First-principles data

Pb$_7$Si (P$\bar{4}$3m) by r2SCAN -> unit cell volume (Z = 1) 309.7 Å³
Li4Mg2Cd2Bi3Sb (Fmm2) by r2SCAN -> unit-cell volume 1244 Å³, number of atoms in the cell 48